According to DFT (PBEsol), Ge3Si2C3 (P3m1) has a unit cell volume of 114.8 Å³ and a number of formula units Z of 1.

At the r²SCAN+U level, SrV11As8O35 (P4) shows a unit cell volume of 765.6 Å³, a number of atoms in the cell of 55 and a volume per atom of 13.92 Å³.

At the PET-OMat-S (machine-learned potential) level, EuIrSn2 (Cmcm) shows a volume of the conventional unit cell of 376.6 Å³, a number of formula units Z of 4 and a volume per atom of 23.54 Å³.

According to DFT (PBEsol), Sn3PbO8 (Pm) has a cell volume (12 atoms) of 144.5 Å³ and a volume per atom of 12.04 Å³.

At the PET-OMat-S (machine-learned potential) level, FePtB2 (Amm2) shows a unit cell volume (8 atoms) of 75.60 Å³.

At the SevenNet-l3i5 (machine-learned potential) level, ZnCdSn2O6 (Cm) shows a cell volume of 279.6 Å³ and a number of formula units Z of 2.

At the MACE-MPA-0 (machine-learned potential) level, Sr2InSbN4 (C2/m) shows a cell volume V (16 atoms) of 238.8 Å³.

According to rigid-ion Morse (force field), ordered Mg0.5Zn0.5O (Cm) has a cell volume (16 atoms) of 189.5 Å³.

According to DFT (PBE), θ-TaN (P-6m2) has a cell volume V of 21.86 Å³ and a number of formula units Z of 1.

According to DFT (r2SCAN), BaSrY2S5 (P4/mmm) has a unit cell volume of 258.3 Å³ and a number of formula units Z of 1.

According to PET-MAD-S 1.6+D3(BJ) (machine-learned potential), Hg3Be5S7Se (P3m1) has a cell volume V of 292.8 Å³ and a number of atoms in the cell of 16.

At the DFT-LDA level, AgBiO3 (C2/m) shows a volume of the unit cell (20 atoms) of 293.8 Å³.

According to PBEsol+D3(BJ)-ATM, UPd2Al3 (P6/mmm) (remark: not the ground state) has a cell volume V (6 atoms) of 99.52 Å³.

At the DFT (PBE) level, Ge7C (P-43m) shows a volume of the conventional unit cell of 165.0 Å³, a number of atoms in the cell of 8 and a volume per atom of 20.63 Å³.

At the r²SCAN+U level, MgNi4O8 (R3m) shows a cell volume (hexagonal axes) of 397.4 Å³ and a number of atoms in the cell of 39.

At the DFT (PBE) level, Lu2O3 (R-3c) shows a unit cell volume (hexagonal axes) of 407.7 Å³ and a number of atoms in the cell of 30.

According to HSE06+D3, BiSb3S2Te4 (Pm) has a volume of the conventional unit cell of 311.1 Å³ and a number of formula units Z of 1.

According to SOGGA11, TlHgInCl6 (P312) (remark: doubtful: it relaxed to a cell whose proportions differ from the given one's by over 8%) has a cell volume of 358.0 Å³, a number of atoms in the cell of 9 and a volume per atom of 39.77 Å³.

According to DFT-LDA, RuCoNiAl3 (P4mm) has a volume of the unit cell of 70.97 Å³ and a number of atoms in the cell of 6.

At the rVV10 level, ZrSnPtSe6 (P3m1) shows a volume of the unit cell of 224.6 Å³, a number of formula units Z of 1 and a volume per atom of 24.95 Å³.

At the DFT (PBEsol) level, Sc2PdCu (P4/mmm) shows a unit cell volume of 68.13 Å³ and a number of atoms in the cell of 4.

According to DFT (r2SCAN), HfZrTaO6 (I4mm) has a unit cell volume of 191.4 Å³ and a number of atoms in the cell of 18.

At the rev-vdW-DF2 level, Sn8TeS7 (Cm) shows a cell volume V of 829.5 Å³, a number of formula units Z of 2 and a volume per atom of 25.92 Å³.

According to DFT (PBEsol), ReMoO6 (P4/mbm) has a unit-cell volume (16 atoms) of 215.1 Å³.